Calculated properties

| Compound | Space group | Theory | Result |
|---|---|---|---|
| LiBa2AgH6 | Fm-3m | r²SCAN shifted to the HSE06 gap | long-wavelength limit of the optical refractive index n∞ 2.34; electronic dielectric constant 5.49; refractive index at a wavelength of 589 nm 2.67; lowest photon energy with direct absorption coefficient α_dir ≥ 1 μm⁻¹ 2.10 eV; calculated optical absorption onset relative to Eg 0.04 eV; lowest photon energy with direct absorption coefficient α_dir ≥ 10 μm⁻¹ 2.93 eV |
| TlYP2S6 | P21 | r²SCAN shifted to the HSE06 gap | long-wavelength limit of the optical refractive index n∞ 2.43; electronic dielectric constant 5.89; refractive index at a wavelength of 589 nm 2.56; Δn (long-wavelength limit) 0.083; refractive-index anisotropy at 589 nm 0.089; V-number 14 |
| Sr2SmSbO6 | P21/c | r²SCAN shifted to the HSE06 gap | long-wavelength limit of the optical refractive index n∞ 1.88; electronic dielectric constant 3.54; refractive index at a wavelength of 589 nm 1.91; Δn (long-wavelength limit) 0.012; refractive-index anisotropy at 589 nm 0.012; V-number 46 |
| triclinic C14H8CuN6O2 | P-1 | r²SCAN+rVV10 shifted to the HSE06 gap | long-wavelength limit of the optical refractive index n∞ 1.96; electronic dielectric constant 3.83; refractive index at a wavelength of 589 nm 2.06; Δn (long-wavelength limit) 0.667; refractive-index anisotropy at 589 nm 0.807; lowest photon energy with direct absorption coefficient α_dir ≥ 1 μm⁻¹ 3.37 eV |
| tetragonal Cu2 Ge1 S4 Sr1 | I-42m | r²SCAN shifted to the HSE06 gap | long-wavelength limit of the optical refractive index n∞ 2.53; electronic dielectric constant 6.38; refractive index at a wavelength of 589 nm 2.73; Δn (long-wavelength limit) 0.203; refractive-index anisotropy at 589 nm 0.271; lowest photon energy with direct absorption coefficient α_dir ≥ 1 μm⁻¹ 2.82 eV |
| trigonal Mn1 O6 Pb1 Pt1 | P-31c | r²SCAN shifted to the HSE06 gap | long-wavelength limit of the optical refractive index n∞ 3.15; electronic dielectric constant 9.90; refractive index at a wavelength of 589 nm 3.37; Δn (long-wavelength limit) 0.059; refractive-index anisotropy at 589 nm 0.427; lowest photon energy with direct absorption coefficient α_dir ≥ 1 μm⁻¹ 1.17 eV |
| Ra2FeTaO6 | Fm-3m | r²SCAN+U shifted to the HSE06 gap | long-wavelength limit of the optical refractive index n∞ 2.20; electronic dielectric constant 4.85; refractive index at a wavelength of 589 nm 2.29; V-number 16; lowest photon energy with direct absorption coefficient α_dir ≥ 1 μm⁻¹ 3.25 eV; calculated optical absorption onset relative to Eg 0.04 eV |
| orthorhombic molybdenum tetrafluoride (MoF4) | Fmmm | r²SCAN+U+rVV10 shifted to the HSE06 gap | long-wavelength limit of the optical refractive index n∞ 1.73; electronic dielectric constant 3.01; refractive index at a wavelength of 589 nm 1.78; Δn (long-wavelength limit) 0.197; refractive-index anisotropy at 589 nm 0.199; lowest photon energy with direct absorption coefficient α_dir ≥ 1 μm⁻¹ 3.36 eV |
| tetragonal K3 Pa1 Se8 | I-42m | r²SCAN+rVV10 shifted to the HSE06 gap | long-wavelength limit of the optical refractive index n∞ 2.41; electronic dielectric constant 5.80; refractive index at a wavelength of 589 nm 2.79; Δn (long-wavelength limit) 0.442; refractive-index anisotropy at 589 nm 0.504; lowest photon energy with direct absorption coefficient α_dir ≥ 1 μm⁻¹ 2.22 eV |
| monoclinic C14H2F10N2 | P21/c | r²SCAN+rVV10 shifted to the HSE06 gap | long-wavelength limit of the optical refractive index n∞ 1.84; electronic dielectric constant 3.40; refractive index at a wavelength of 589 nm 1.98; Δn (long-wavelength limit) 0.483; refractive-index anisotropy at 589 nm 0.684; V-number 6.6 |
| orthorhombic Bi2 O5 V1 | Ama2 | r²SCAN+U shifted to the HSE06 gap | long-wavelength limit of the optical refractive index n∞ 2.35; electronic dielectric constant 5.54; refractive index at a wavelength of 589 nm 2.52; Δn (long-wavelength limit) 0.051; refractive-index anisotropy at 589 nm 0.134; lowest photon energy with direct absorption coefficient α_dir ≥ 1 μm⁻¹ 2.29 eV |
| C4H9NO2S | P-1 | r²SCAN+rVV10 shifted to the HSE06 gap | long-wavelength limit of the optical refractive index n∞ 1.68; electronic dielectric constant 2.83; refractive index at a wavelength of 589 nm 1.70; Δn (long-wavelength limit) 0.136; refractive-index anisotropy at 589 nm 0.145; V-number 51 |
| orthorhombic Cs1 Sc1 Se5 U1 | Cmcm | r²SCAN+rVV10 shifted to the HSE06 gap | long-wavelength limit of the optical refractive index n∞ 2.48; electronic dielectric constant 6.15; refractive index at a wavelength of 589 nm 2.71; Δn (long-wavelength limit) 0.161; refractive-index anisotropy at 589 nm 0.252; lowest photon energy with direct absorption coefficient α_dir ≥ 1 μm⁻¹ 2.21 eV |
| Th(CO3)2 | C2/c | r²SCAN shifted to the HSE06 gap | long-wavelength limit of the optical refractive index n∞ 1.77; electronic dielectric constant 3.13; refractive index at a wavelength of 589 nm 1.79; Δn (long-wavelength limit) 0.144; refractive-index anisotropy at 589 nm 0.150; V-number 55 |
| monoclinic Bi2 O6 Sn1 Zn1 | P21/c | r²SCAN shifted to the HSE06 gap | long-wavelength limit of the optical refractive index n∞ 2.35; electronic dielectric constant 5.54; refractive index at a wavelength of 589 nm 2.45; Δn (long-wavelength limit) 0.040; refractive-index anisotropy at 589 nm 0.043; V-number 20 |
| monoclinic Na3 Np1 S6 Sr2 | C2/m | r²SCAN+rVV10 shifted to the HSE06 gap | long-wavelength limit of the optical refractive index n∞ 2.23; electronic dielectric constant 4.99; refractive index at a wavelength of 589 nm 2.45; Δn (long-wavelength limit) 0.099; refractive-index anisotropy at 589 nm 0.166; lowest photon energy with direct absorption coefficient α_dir ≥ 1 μm⁻¹ 1.99 eV |